Calculated properties

Mn3Fe2Si3 [Pn-3m] was studied in r2SCAN meta-GGA (remark: the magnetic order is undecided), where its total magnetic moment per formula unit equals 0.00 μB.
Within r2SCAN meta-GGA, ZrCoH6 [F-43m, No. 216] is found to have a total magnetic moment of 0.00 μB/formula unit.
Within r2SCAN meta-GGA, CeTcH4 [Ama2] is found to have a magnetic moment of 0.00 μB per formula unit.
Within DFT (PBE), Co3Au [Pm-3m, No. 221] (remark: another spin order may be lower) is found to have a magnetic moment per formula unit of 5.25 μB.
Within r2SCAN meta-GGA, TiCu4In [F-43m, No. 216] is found to have a magnetic moment of 0.00 μB/formula unit.
Within HSE06 hybrid DFT, La2Fe2O3S2 [I4/mmm, No. 139] (remark: other calculations of this phase find no net moment) is found to have a magnetic moment per formula unit of 8.00 μB.
YB3O6 [Ibam, No. 72] was studied in HSE06 hybrid DFT, where its magnetic moment equals 0.00 μB/formula unit.
Within DFT (PBEsol), PbOsF6 [R-3, No. 148] (remark: another spin order may be lower) is found to have a magnetic moment of 2.0 μB/formula unit.
RhNi2Sn [P4/mmm, No. 123] was studied in r2SCAN meta-GGA (remark: another spin order may be lower), where its total magnetic moment equals 1.03 μB/formula unit.
Within DFT (PBEsol), Ba13Nb6Mo10O48 [C2, No. 5] is found to have a net magnetic moment per formula unit of 0.00 μB.
BiSbF [P-1, No. 2] was studied in r²SCAN+rVV10 (remark: the magnetic order is undecided), where its magnetic moment equals 0.04 μB/formula unit.
H4NiO2Cl2 [C2/m, No. 12] was studied in rSCAN (remark: other calculations of this phase find no net moment), where its magnetic moment equals 2.00 μB/formula unit.